First-principles data

We ran r2SCAN meta-GGA on Bi2WHf6 (No. 189) and found that its L* value is 77, its color coordinate a* is 1, its b* value is 1 and its C* (CIELAB color) is 2. When CuPd6Ti2 (No. 69) is calculated with r2SCAN meta-GGA, the L* value is 80, the color coordinate a* is -1, the b* value is 0.00 and the C* (CIELAB color) is 1. We ran r2SCAN meta-GGA on Ni15Ti4Sb (No. 123) and found that its L* value is 84, its color coordinate a* is 2, its b* value is -2 and its C* (CIELAB color) is 3. When LaAu2Sn2 (P21/m) is calculated with r2SCAN meta-GGA, the L* value is 80, the color coordinate a* is -2, the b* value is 1 and the C* (CIELAB color) is 2. When Co2GaGe (P4/mmm) is calculated with r2SCAN meta-GGA, the L* value is 74, the color coordinate a* is -1, the b* value is -1 and the C* (CIELAB color) is 1. When ordered ZrAsSe0.5S0.5 (No. 44) is calculated with r2SCAN meta-GGA, the L* value is 73, the color coordinate a* is -1, the b* value is 4 and the C* (CIELAB color) is 4. We ran r2SCAN meta-GGA on AgPd5Mg2 (No. 55) and found that its L* value is 79, its color coordinate a* is 2, its b* value is -2 and its C* (CIELAB color) is 3. When ScY (No. 51) is calculated with r2SCAN meta-GGA, the L* value is 78, the color coordinate a* is 2, the b* value is -4 and the C* (CIELAB color) is 4.